Calculated properties

r²SCAN run on (0001)-oriented hexagonal Nb3AsTe3 surface in P63/m, hexagonal, outermost layer Nb3AsTe3, subsurface Nb3AsTe3 finished: directionally averaged tensile surface stress = -0.2 N/m